Calculated properties

r²SCAN predicts that GdYO2Te (I4mm) has a hole mass (in the ab plane) of 0.39 m_e and a hole mass (along c) of 6.1 m_e.

HSE gives the point defect N_i in a-ZrSiO4 (⟨…⟩ over sites) (remark: this method missed its lab check; a learned potential made the glass) a vertical level above valence band (charge -1 to 0) of 0.87 eV, a vertical level below conduction band (charge -1 to 0) of 4.69 eV, a vertical level above valence band (charge -2 to -1) of 0.82 eV, a vertical level below conduction band (charge -2 to -1) of 4.74 eV, a vertical level above valence band (charge -2 to -3) of 4.85 eV and a vertical level below conduction band (charge -2 to -3) of 0.72 eV.

r²SCAN predicts that V3Rh2Pt (P4/mmm) has a states at Fermi level with spin-orbit coupling of 0.91 per eV per atom and a cohesive energy with spin-orbit coupling of 5.40 eV/atom.

r²SCAN predicts that CaAu4Sn5 (Immm) has a field gradient Vzz (Ca) of 1.53 ×10²¹ V/m², a field gradient's asymmetry (Ca) of 0.19, a quadrupole coupling size (Ca) of 1.51 MHz and a highest NQR line (Ca) of 0.323 MHz.

r²SCAN predicts that Ru2ZnAl3 (P4/mmm) has a lattice constant a of 3.104 Å, a lattice constant c of 8.498 Å, a density of 7.066 g/cm³, a mean distance to the nearest neighbour of 2.566 Å and a shortest distance between two atoms of 2.518 Å.

r²SCAN gives Lu6NpO12 (R-3) a distance to the next valence band of its spin of 0.10 eV and a distance to the valence top of the other spin of 0.13 eV.

r²SCAN gives tetragonal BaO2 (I4/mmm) a band gap's slope at 300 K (by vibrations at a fixed lattice) of 0.03 meV/K, a band gap's zero point shift (by vibrations at a fixed lattice) of -350 meV and a band gap's shift at 300 K (by vibrations at a fixed lattice) of -313 meV.

r²SCAN + SOC predicts that CaSnS2 (P21/m) (remark: The undoped crystal's own electrons and holes change the coefficient by 10 μV/K or more up to 10¹⁸ per cm³ at 900 K, and the second set's often at heavier doping and lower temperature too. Those values hang on the gap, and on giving electrons and holes the same relaxation time. r2SCAN usually makes a gap too narrow. HSE06 gives these bands a gap of 0.81 eV) has a undoped conductivity over relaxation time (best conducting, 300 K) of 1.6e-05 ×10¹⁸ per Ω m s, a undoped conductivity over relaxation time (best conducting, 600 K) of 0.015 ×10¹⁸ per Ω m s, a undoped conductivity over relaxation time (best conducting, 900 K) of 0.19 ×10¹⁸ per Ω m s, a undoped conductivity over relaxation time (second, 300 K) of 1.4e-05 ×10¹⁸ per Ω m s, a undoped conductivity over relaxation time (second, 600 K) of 0.012 ×10¹⁸ per Ω m s and a undoped conductivity over relaxation time (second, 900 K) of 0.14 ×10¹⁸ per Ω m s.

r²SCAN + SOC gives n-type carriers in monoclinic SrCrO4 (remark: The electrons are so heavy that they may hop rather than move in bands, which the calculation assumes) a Seebeck coefficient at 300 K (doping 1e+18 per cm³) of -824 μV/K, a Seebeck coefficient at 300 K (doping 1e+19 per cm³) of -625 μV/K, a Seebeck coefficient at 300 K (doping 1e+20 per cm³) of -427 μV/K and a Seebeck coefficient at 300 K (doping 1e+21 per cm³) of -229 μV/K.

r²SCAN gives YIrSi (P21/c) a states at the Fermi level of 0.28 per eV per atom.

r²SCAN gives RaHg4 (I4/mmm) a states at the Fermi level per eV per atom of its element (Ra 6d) of 0.96 and a states at the Fermi level per eV per atom of its element (Hg 5d) of 0.008.

HSE gives SrLaGaReO6 (R3) a calculated least direct gap of 2.67 eV, a density of 7.94 g/cm³ and an energy above competing phases of 68 meV/atom.

r²SCAN predicts that La2Pt2Al (C2/c) has a plasma frequency of 2.63 eV, a rms Fermi velocity of 3.12 ×10⁵ m/s, a resistivity times mean free path of 23.3 ×10⁻¹⁶ Ω m², a lowest plasma frequency of 2.41 eV, a highest plasma frequency of 2.98 eV and a resistivity times mean free path along best axis of 19.4 ×10⁻¹⁶ Ω m².

r²SCAN+rVV10 predicts that C12H34Cl2N2O2 (P-1) has an electron density of states mass of 1.0 m_e, an effective density of conduction states at 300 K of 2.5e+19 per cm³, a distance to the next conduction band of 0.17 eV, a hole mass of 20 m_e, a hole density of states mass of 15 m_e and an effective density of valence states at 300 K of 1.4e+21 per cm³.

HSE predicts that Ge substituting for Al in Sc2AlSi2 (P4/mbm) (1 in 6) has a substitution energy of 1.02 eV.

HSE predicts that CsAu2SbSe4 (I222) has a calculated band gap of 1.60 eV.

r²SCAN predicts that Sc3AlO (Pm-3m) has a bulk modulus of 109 GPa.

r²SCAN predicts that NbNiIn (I4mm) has a colour CIELAB (L*) of 78, a colour CIELAB (a*) of -3, a colour CIELAB (b*) of 3 and a colour CIELAB (C*) of 5.

r²SCAN gives Ba2GdNbO6 (Fm-3m) (remark: has imaginary modes; without LO-TO splitting) a top optical phonon of 808 cm⁻¹.

r²SCAN gives NiSi (Pmmn) an elastic constant (C11) of 185 GPa, an elastic constant (C12) of 182 GPa, an elastic constant (C13) of 128 GPa, an elastic constant (C22) of 251 GPa, an elastic constant (C23) of 129 GPa and an elastic constant (C33) of 442 GPa.

r²SCAN+rVV10 predicts that Cs2TiI2Br4 (I4/mmm) has a mean Bader basin volume (Cs) of 37.5 Å³, a mean Bader basin volume (Ti) of 9.6 Å³, a mean Bader basin volume (I) of 46.0 Å³ and a mean Bader basin volume (Br) of 37.3 Å³.

r²SCAN gives La3Al2 (Immm) a states at the Fermi level per eV per atom of its element (La 5d) of 0.74, a states at the Fermi level per eV per atom of its element (La 4f) of 0.074 and a states at the Fermi level per eV per atom of its element (Al 3p) of 0.23.

HSE predicts that NbPt3 (I4/mmm) has a density of states within about 0.4 eV of the Fermi level of 0.364 states/eV per atom.

r²SCAN+rVV10 with HSE06 band edges predicts that As on Se's site in CsTeSe3 (P21/c) (site 4e at 0.45 0.2 0.58) (remark: further charges may be stable) has a unpaired electrons (charge 0) of 1 and a unpaired electrons (charge -1) of 0.00.